Computed values

compound  symmetry  theory  result
RuTeSe  P2₁3  r2SCAN+rVV10  volume of the unit cell (12 atoms) 237.4 Å³
Hf4ZrSe10  C2/m  r2SCAN+D3(BJ)  unit cell volume (30 atoms) 754.9 Å³
BaPdO₃  P6₃/mmc  PET-OMat-S (machine-learned potential)  unit-cell volume (10 atoms) 154.4 Å³
GaBAs₂  R3m  DFT (PBEsol)  cell volume V (hexagonal axes) 431.3 Å³; number of atoms in the cell 24
Cd₂Si₂SbP₃  C2  DFT (r2SCAN)  volume of the conventional unit cell 372.0 Å³; number of formula units Z 2
CsSrPSe2S2  Pnma  r2SCAN+rVV10  volume of the conventional unit cell 795.5 Å³; number of formula units Z 4
In₂GaAlSiTe₄  P1  r2SCAN+rVV10  cell volume V (Z = 1) 281.1 Å³
LiNdTe₅Se  P2₁/m  vdW-DF3-opt2  cell volume (32 atoms) 931.5 Å³
Cs₄RbKBi₂  P6̄2m  DFT (PBEsol)  unit cell volume (24 atoms) 1254 Å³
BaHCl₂  P2/m  N12  volume of the unit cell (8 atoms) 195.7 Å³
Li₃Ag₆Au₂  C2/m  DFT (r2SCAN)  unit cell volume (22 atoms) 363.2 Å³
Ta₃GeC  Cmcm  DFT (PBE)  unit-cell volume (20 atoms) 295.0 Å³
Cd₂ZnSe₂Te  Imm2  DFT (PBE)  unit cell volume (12 atoms) 356.1 Å³
NbSe₂Br₂  P1̄  HSE06+D3  unit cell volume 244.8 Å³; number of formula units Z 2; volume per atom 24.48 Å³
CeOF  P63/mmc  DFT (r2SCAN)  volume of the conventional unit cell 81.43 Å³; number of formula units Z 2
Sr₂GeO₄  P2₁/m  DFT (r2SCAN)  unit cell volume 220.2 Å³; number of formula units Z 2; volume per atom 15.73 Å³